First-principles data

Crystal	Symmetry	Theory	Result
defect chalcopyrite ZnGa2Te4	I-4	r2SCAN	unit-cell volume 430.9 Å³; number of formula units Z 2
tetragonal Nb1 Ta1	No. 129	r2SCAN	unit cell volume 72.00 Å³; number of atoms in the cell 4
beta-SrBr2	Fm-3m	PET-OMAD-S (machine-learned potential)	unit cell volume (Z = 4) 389.8 Å³
Hg2SnGeP4	I-4	HSE06	unit cell volume 381.3 Å³; number of atoms in the cell 16
trigonal Nb1 S6 Sn2	No. 164	LDA	conventional cell volume (9 atoms) 183.3 Å³
TaC	Immm	PBE	unit cell volume (4 atoms) 44.91 Å³; volume per atom 11.23 Å³
Ba3Zn3Bi4	R-3m	r2SCAN	conventional cell volume (hexagonal axes, Z = 3) 988.2 Å³
La2Ni2O7	Fd-3m	HSE06	unit cell volume (Z = 8) 1050 Å³
rhombohedral Hg5 Mg3 Zr1	No. 160	r²SCAN+rVV10	unit cell volume (hexagonal axes, 27 atoms) 584.3 Å³
HfSn2S4Se2	Cm	r²SCAN+D3(BJ)	volume of the conventional unit cell 433.8 Å³; number of atoms in the cell 18; volume per atom 24.10 Å³
monoclinic Ga1 P1 Sb1 Sr2	No. 11	PBEsol	cell volume V (10 atoms) 291.4 Å³; volume per atom 29.14 Å³
half-Heusler MgNiSb	F-43m	PBEsol	unit cell volume (Z = 4) 217.1 Å³